Computed values

Formula & Symmetry & Theory & Result \\
\hline
BaBr2CEuN2 & Cm & r2SCAN & electron effective mass 0.50 m0 \\
zircon-type ZrSiO4(100)/cubic GaSb(110) interface & - & r2SCAN+rVV10 with HSE06 band edges & VBM of ZrSiO4 relative to GaSb -4.63 eV; CBM of ZrSiO4 relative to GaSb 1.25 eV \\